Simulation summary

[PET-OMAD, quasi-harmonic to first order, at constant pressure (on a structure that the potential relaxed and DFT didn't)] Li₂TlAlS₄ [#121]: molar heat capacity C_p at 300 K using a machine-learning force field = 174.4 J/(mol K)
[PBEsol, harmonic] NaCaYF₆ [#143]: upper bound over lower bound of the lowest phononic bandgap from DFT-PBEsol (taken as 1 without a gap) = 1, ZPE (PBEsol) = 47.2 meV per atom, vibrational entropy at 298 K (PBEsol) = 211.5 J/(mol K)
[PBEsol, harmonic] beta-MoGe₂, element: Ge: upper bound over lower bound of the lowest phononic bandgap from DFT-PBEsol (taken as 1 without a gap) = 1, ZPE (PBEsol) = 34.9 meV per atom, vibrational entropy at 298 K (PBEsol) = 87.3 J/(mol K), constant-volume heat capacity at 298 K (PBEsol, harmonic approximation) = 69.6 J/(mol K), normalized first moment of the Ge partial phonon DOS (PBEsol) = 187 cm^-1, PBEsol rms displacement of Ge along one axis at 298 K = 0.062 angstrom
[PBEsol, harmonic] Ba₄SbAsO [#107], element: Ba: upper bound over lower bound of the lowest phononic bandgap from DFT-PBEsol (taken as 1 without a gap) = 1.35, ZPE (PBEsol) = 20.1 meV per atom, vibrational entropy at 298 K (PBEsol) = 329.0 J/(mol K), constant-volume heat capacity at 298 K (PBEsol, harmonic approximation) = 168.7 J/(mol K), normalized first moment of the Ba partial phonon DOS (PBEsol) = 76 cm^-1, PBEsol rms displacement of Ba along one axis at 298 K = 0.143 angstrom
[a learned potential, quasi-harmonic to first order, at constant pressure, on a structure that the potential relaxed and DFT didn't] Cs₂S [#225]: molar heat capacity C_p at 300 K using a machine-learning force field = 75.9 J/(mol K)
[PET-OMAD-S (machine-learned potential)] Sc₃AlN₄ [#139]: 298.15 K entropy = 125.52 J/(mol K)
[PBEsol, quasi-harmonic to first order, at constant pressure] ScHf₃B₂N₃ [#156]: isobaric heat capacity C_p at 300 K (PBEsol) = 167.4 J/(mol K)
[PBEsol, harmonic] ScNb₂B₄C [#166]: upper bound over lower bound of the lowest phononic bandgap from DFT-PBEsol (taken as 1 without a gap) = 1.14, ZPE (PBEsol) = 88.7 meV per atom, vibrational entropy at 298 K (PBEsol) = 101.6 J/(mol K), constant-volume heat capacity at 298 K (PBEsol, harmonic approximation) = 129.6 J/(mol K)
[a learned potential, quasi-harmonic to first order, at constant pressure, on a structure that the potential relaxed and DFT didn't] VCoB3 [Cmcm]: molar heat capacity C_p at 300 K using a machine-learning force field = 80.5 J/(mol K)
[PBEsol, quasi-harmonic to first order, at constant pressure] PaIr₃ [#221]: isobaric heat capacity C_p at 300 K (PBEsol) = 98.8 J/(mol K)
[a learned potential, harmonic, at constant volume, on a structure that the potential relaxed and DFT didn't] IrBiAs [#14]: harmonic heat capacity at 298 K by a learned potential = 70.8 J/(mol K)
[a learned potential, harmonic, on a structure that the potential relaxed and DFT didn't] Pd₂Si [#189]: ω_upper/ω_lower of the lowest phonon gap (MLIP, 1 if none) = 1.21, ZPE (MLIP) = 35.9 meV per atom, vibrational contribution to the entropy at T = 298 K (ML potential) = 95.1 J/(mol K)